Calculated properties

Crystal; Space group; Method; Result
filled skutterudite Os₄CaSb₁₂; Im3̄, cubic; r2SCAN; "cell volume V 824.5 Å³; number of formula units Z 2; volume per atom 24.25 Å³"
Cr2Ni9Ge; P4/mmm; r2SCAN; "cell volume 131.9 Å³; number of atoms in the cell 12"
CsAuC2; P42/mmc; TM; "unit cell volume 226.7 Å³; number of formula units Z 2; volume per atom 28.34 Å³"
Al₄Si₄TeSe₃; Pm, monoclinic; rev-vdW-DF2; volume of the conventional unit cell (12 atoms) 295.0 Å³
TaNSe; C2/m; r2SCAN; volume of the unit cell (24 atoms) 490.0 Å³
GaIn₂As₃; I4̄m2, tetragonal; r2SCAN; "cell volume V 318.1 Å³; number of formula units Z 2"
TiMnBr₅; Cm, monoclinic; r²SCAN+U+rVV10; "unit-cell volume (Z = 2) 391.9 Å³; volume per atom 27.99 Å³"
SnZn₃Se₄; I4̄2m, tetragonal; PET-OMat-S (machine-learned potential); "unit cell volume 431.8 Å³; number of atoms in the cell 16"
cadmium(II) chromate (CdCrO₄); Cmcm, orthorhombic; r²SCAN+rVV10; "volume of the conventional unit cell 335.8 Å³; number of atoms in the cell 24"
Ta2ZrTiN4; P3m1; vdW-DF3-opt2; "unit cell volume 85.06 Å³; number of formula units Z 1; volume per atom 10.63 Å³"
berndtite (stannic sulfide); P3̄m1, trigonal; rVV10; "unit cell volume 70.75 Å³; number of atoms in the cell 3; volume per atom 23.58 Å³"
WMn5Al6Si6; P4mm; r2SCAN; "unit-cell volume 222.3 Å³; number of formula units Z 1"
VTa₃C₂; P3m1, trigonal; RPBE; unit cell volume (6 atoms) 80.84 Å³
VCuRh₂; Fm3̄m, cubic; PBEsol; "volume of the conventional unit cell 204.7 Å³; number of formula units Z 4; volume per atom 12.79 Å³"
CsCl-type RhZr; -; r2SCAN; "unit-cell volume (Z = 1) 35.37 Å³; volume per atom 17.68 Å³"
SnCdAsSb; R3m, rhombohedral; HSE12; cell volume V (hexagonal axes, 12 atoms) 377.7 Å³